First-principles data

## rhombohedral Ag2HgSnBr6 [R3]
r2SCAN+rVV10 results
average Bader charge of Ag: 0.53 e
average Bader charge of Hg: 0.77 e
average Bader charge of Sn: 1.21 e
average Bader charge of Br: -0.51 e